Crystal, Symmetry, System, Functional, Surface ionization energy [eV]
cubic PbBr2, Fm-3m, (1 1 1) surface, r2SCAN, 7.24